Computed values

compound & symmetry & theory & formation energy per atom [eV/atom] \\
\hline
orthorhombic copper gold sulfide (CuAuS) & Cmme, No. 67 & r2SCAN & -0.13 \\
trigonal cesium cerium bromide (Cs$_{2}$CeBr$_{6}$) & P$\bar{3}$1m, No. 162 & r²SCAN+rVV10 & -1.87 \\
Cs3MgI5 & I4/mcm & r²SCAN+rVV10 & -1.62 \\
monoclinic Cl$_{3}$Nb$_{2}$S & C2/m, No. 12 & r2SCAN & -1.41 \\